Calculated properties

At the HSE level, a defect pair of a F atom occupying an O lattice site and a Be atom occupying a Ga lattice site in beta-gallium(III) oxide (remark: shallow levels aren't counted) shows a highest stable charge state of 1 e and a most negative stable charge state of 0 e.